Within LDA, Zr5Sn3O in P63/mcm is found to have a unit cell volume of 339.1 Å³ and a number of atoms in the cell of 18.